Simulation summary

r2SCAN gives YPt2Ge2 in P4/nmm an energy above hull of 16 meV/atom, a cohesive energy of 5.58 eV/atom, a states at Fermi level of 0.50 per eV per atom, an unenhanced Sommerfeld coefficient of 5.90 mJ/(mol K²), a density of 11.25 g/cm³ and a formation energy with spin-orbit coupling of -0.918 eV/atom. PBEsol+DMFT gives Sc3RuLi2 in P4/mmm an electronic heat capacity coefficient γ of 17.304 mJ/(mol K²). r2SCAN gives Ru2CrGa in Fm-3m an energy above hull of 0.0 meV/atom, a cohesive energy of 4.94 eV/atom, a states at Fermi level of 1.47 per eV per atom, an unenhanced Sommerfeld coefficient of 13.88 mJ/(mol K²) and a density of 10.16 g/cm³. r2SCAN predicts that NiIrP in F-43m has an energy above hull of 0.0 meV/atom, a cohesive energy of 5.57 eV/atom, a states at Fermi level of 0.50 per eV per atom, an unenhanced Sommerfeld coefficient of 3.54 mJ/(mol K²), a density of 11.97 g/cm³ and a formation energy with spin-orbit coupling of -0.507 eV/atom. r2SCAN gives Ta2Cr4Zn3N3 in C2/c an energy above hull of 163 meV/atom, a cohesive energy of 4.53 eV/atom, a states at Fermi level of 0.37 per eV per atom, an unenhanced Sommerfeld coefficient of 10.6 mJ/(mol K²), a density of 9.65 g/cm³ and a formation energy with spin-orbit coupling of -0.474 eV/atom. PBEsol+DMFT predicts that ReFe2Si3 in Cmmm (in the MnFe2Si3 lattice) has an electronic heat capacity coefficient γ of 21.672 mJ/(mol K²). r2SCAN gives CsTeF5 in Pnma an isochoric heat capacity (50 K) of 61.6 J/(mol K), an isochoric heat capacity (100 K) of 95.2 J/(mol K), an isochoric heat capacity (200 K) of 134.4 J/(mol K), an isochoric heat capacity (298 K) of 151.9 J/(mol K), an isochoric heat capacity (600 K) of 168.0 J/(mol K) and an isochoric heat capacity (1000 K) of 172.2 J/(mol K). r2SCAN predicts that long-period superstructure ε-Cu3Sn has an energy above hull of 31 meV/atom, a cohesive energy of 3.71 eV/atom, a states at Fermi level of 0.26 per eV per atom, an unenhanced Sommerfeld coefficient of 2.40 mJ/(mol K²), a density of 9.15 g/cm³ and a formation energy with spin-orbit coupling of 0.033 eV/atom. In the lab, Cu3Sn (orthorhombic Cu3Ti type, Pmmn) shows a formation enthalpy of -32.8 kJ/mol. In the lab, Cu3Sn (phase not stated) shows a density of 8.9 g/cm³ (298 K). r2SCAN gives Ca4Al3Si in Pmm2 an energy above hull of 65 meV/atom, a cohesive energy of 3.32 eV/atom, a states at Fermi level of 0.64 per eV per atom, an unenhanced Sommerfeld coefficient of 12.08 mJ/(mol K²) and a density of 2.05 g/cm³. r2SCAN gives Sr2Zn5Si in Cmcm an energy above hull of 72 meV/atom, a cohesive energy of 2.24 eV/atom, a states at Fermi level of 0.59 per eV per atom, an unenhanced Sommerfeld coefficient of 11.04 mJ/(mol K²) and a density of 5.25 g/cm³. r2SCAN gives La4MgZn2Al in R-3m an energy above hull of 44 meV/atom, a cohesive energy of 3.27 eV/atom, a states at Fermi level of 1.08 per eV per atom, an unenhanced Sommerfeld coefficient of 20.32 mJ/(mol K²) and a density of 5.46 g/cm³. a learned potential, harmonic, at constant volume, without any electrons' part, on a structure that the potential relaxed and DFT didn't gives CaY2O4 in Pnma a harmonic heat capacity at 298 K by a learned potential of 142.8 J/(mol K).